When Ba8PN3Br4 in R-3m is calculated with r2SCAN+rVV10, the E_hull is 44 meV atom⁻¹, the cohesive energy is 4.14 eV atom⁻¹ and the crystal density is 5.01 g/cm3.

We ran r2SCAN+rVV10 on triclinic Cs2Sn2Se3 in No. 2 and found that its E_hull is 66 meV atom⁻¹, its cohesive energy is 3.27 eV atom⁻¹, its crystal density is 4.61 g/cm3 and its DFT+SOC formation energy is -0.898 eV atom⁻¹.